r²SCAN run on Ba₂AgAu₆Bi (C2/m) finished: average QTAIM charge of Ba = 1.42 e, average QTAIM charge of Ag = 0.02 e, average QTAIM charge of Au = -0.48 e, average QTAIM charge of Bi = 0.04 e
r²SCAN run on CaRh₂P₂ (I4/mmm) finished: average QTAIM charge of Ca = 1.39 e, average QTAIM charge of Rh = -0.29 e, average QTAIM charge of P = -0.41 e
r²SCAN+rVV10 run on ZrTeS (R3m) finished: average QTAIM charge of Zr = 1.96 e, average QTAIM charge of Te = -0.81 e, average QTAIM charge of S = -1.15 e
r²SCAN run on MgIr₂Ga (Fm3̄m) finished: average QTAIM charge of Mg = 1.63 e, average QTAIM charge of Ir = -1.20 e, average QTAIM charge of Ga = 0.78 e
r²SCAN+U+rVV10 run on Na₃Tl₃NiBr₈ (R3̄m) finished: average QTAIM charge of Na = 0.87 e, average QTAIM charge of Tl = 0.67 e, average QTAIM charge of Ni = 1.06 e, average QTAIM charge of Br = -0.71 e
r²SCAN run on Tl2ZnSnF6 (R-3) finished: average QTAIM charge of Tl = 0.87 e, average QTAIM charge of Zn = 1.51 e, average QTAIM charge of Sn = 1.66 e, average QTAIM charge of F = -0.82 e
r²SCAN+rVV10 run on Sn2PoS6 (P-31m) finished: average QTAIM charge of Sn = 1.67 e, average QTAIM charge of Po = 1.48 e, average QTAIM charge of S = -0.80 e
r²SCAN run on Ti₃C₂ (C2/m) finished: average QTAIM charge of Ti = 1.39 e, average QTAIM charge of C = -2.08 e